Computed values

Within PBE0, Heusler Ni₂HfGa is found to have a formation enthalpy of -0.58 eV per atom.
LaMnOTe2 (C2/m) was studied in r2SCAN meta-GGA, where its 1D u_rms(La) at 0 K equals 0.037 Å, its 1D u_rms(Mn) at 0 K equals 0.048 Å, its 1D u_rms(O) at 0 K equals 0.061 Å and its 1D u_rms(Te) at 0 K equals 0.040 Å.
ordered Ta₅Mo₀.₅W₀.₅ (C2/m) (+0.75% biaxial strain in the (001) plane) was studied in DFT (PBEsol), where its lowest zone-center optical phonon frequency (negative if imaginary) equals 67.61 cm^-1.
TlInCdGeSe4 (I222) was studied in r2SCAN meta-GGA, where its volume per atom equals 27.6 Å3/atom.
C₈H₈CuN₂O₆ (P2₁/c) was studied in r2SCAN+rVV10, where its ⟨V_Bader⟩(N) equals 21.3 Å3, its ⟨V_Bader⟩(H) equals 4.7 Å3, its ⟨V_Bader⟩(Cu) equals 9.5 Å3, its ⟨V_Bader⟩(C) equals 7.4 Å3 and its ⟨V_Bader⟩(O) equals 15.3 Å3.
Within r2SCAN meta-GGA, RhIr₂Ga₃ (P4/mmm) is found to have a shortest Rh–Ga distance of 2.60 Å and a shortest Ir–Ga distance of 2.62 Å.
Ba₃IrCl₂ (C2/m) was studied in HSE06 hybrid DFT, where its theoretical bandgap equals 0.00 eV.
MgRh6SiP3 (P-6m2) was studied in r2SCAN+rVV10, where its shear elastic modulus equals 74 GPa and its modulus of elasticity equals 201 GPa.
Within r2SCAN+rVV10, Na(NH₃)I (P2₁/m) is found to have a theoretical bandgap of 4.06 eV.
Within r2SCAN meta-GGA, Ti₆CuSe₂ (P6̄2m) is found to have a shear elastic modulus of 73.6 GPa, a modulus of elasticity of 188 GPa, a Poisson's ratio (μ) of 0.28, a mass density of 5.96 g/cm³, an inverse volume compressibility of 139 GPa and a universal anisotropy index A^U of 0.03.
Within r2SCAN meta-GGA, Mn₂Pd₉Sb (P4/mmm) is found to have a shear elastic modulus of 52.0 GPa, a modulus of elasticity of 141 GPa, a Poisson's ratio (μ) of 0.36, a mass density of 10.8 g/cm³, an inverse volume compressibility of 162 GPa and a universal anisotropy index A^U of 1.0.
Within DFT (PBEsol), V₂Cu₃Pd₃ (C222) (remark: not the ground state) is found to have a volume per atom of 13.0 Å3/atom.
ordered In₀.₂₅Al₀.₇₅N (I4̄2m) was studied in HSE06 hybrid DFT, where its theoretical Eg^dir equals 3.80 eV.
Within r2SCAN meta-GGA, Pd₈Ga₂Ge (C2/m) is found to have a theoretical bandgap of 0.00 eV.
LiMg₂ScSe₄ (P2/m) was studied in r2SCAN meta-GGA, where its ⟨V_Bader⟩(Li) equals 3.8 Å3, its ⟨V_Bader⟩(Mg) equals 6.0 Å3, its ⟨V_Bader⟩(Sc) equals 10.8 Å3 and its ⟨V_Bader⟩(Se) equals 34.1 Å3.
Pb2FeNbO6 (P4/mmm) was studied in r2SCAN+rVV10, where its mean density of states in a window of roughly ±0.2 eV centred on EF equals 0.117 states/eV per atom, its electron spin polarization in an energy window around EF equals -57.71 % and its largest on-site spin moment equals 3.983 μ_B. Experiment gives PbFe0.5Nb0.5O3 (alloy, rhombohedral perovskite, R3) an ordered moment of 0.8 μB (polycrystal, for Fe, 77 K, neutron diffraction).
Electron transport in ULMOF-2 (dilithium biphenyldicarboxylate) was studied in HSE06+SOC, where its absolute Seebeck coefficient S(T = 900 K) at doping level N = 1e+18 cm⁻³ equals -756 μV/K, its absolute Seebeck coefficient S(T = 900 K) at doping level N = 1e+19 cm⁻³ equals -558 μV/K, its absolute Seebeck coefficient S(T = 900 K) at doping level N = 1e+20 cm⁻³ equals -358 μV/K and its absolute Seebeck coefficient S(T = 900 K) at doping level N = 1e+21 cm⁻³ equals -153 μV/K.
Rb₂NaNF₆ (Fm3̄m) was studied in DFT (PBEsol) (remark: doubtful), where its harmonic mean of the directional hole effective masses equals 6.162 m₀.
A Cl interstitial (Clᵢ) in ZnIn₂SnAs₄ (I4̄2m) was studied in a hydrogen-like model (on r2SCAN+rVV10's band mass) (remark: a hydrogen-like estimate), where its donor level below the CBM equals 0.00 eV and its depth of the defect's deepest level from the nearer band edge equals 0.00 eV.
Within r2SCAN meta-GGA, ordered In₀.₄Ga₀.₆ (Fdd2) is found to have an interband contribution to ε2 at 0.5 eV of 258, an interband contribution to ε2 at 0.75 eV of 133, an interband contribution to ε2 at 1 eV of 102, an interband contribution to ε2 at 1.25 eV of 68, an interband contribution to ε2 at 1.5 eV of 49 and an interband contribution to ε2 at 2 eV of 26.
Within r2SCAN with HSE06 band edges, an Y antisite on the Sc site (Y_Sc) in Y₅ScN₆ (C2/m) (in the growth that favours it most) (remark: Its formation energy is below zero at every Fermi level, so either the crystal takes up this defect in bulk, or a competing phase that would limit it isn't listed) is found to have a defect formation energy E^f for a mid-gap Fermi level of -0.33 eV.
Within r2SCAN meta-GGA, LaAgZnGe₂ (I4̄m2) is found to have a mean imaginary part of the interband dielectric function from 800 to 2500 nm of 22.
Within r2SCAN+rVV10 with HSE06 band edges, Fm-3m CaS(100) on C2/c Ba2ZnO3(001) is found to have a valence band offset (film relative to the substrate) of 0.523 eV and a conduction band offset (film relative to the substrate) of -0.551 eV.
Within MVS, Mn₄Fe₃Al (Immm) is found to have a net magnetic moment μ of 2.23 Bohr magnetons per atom.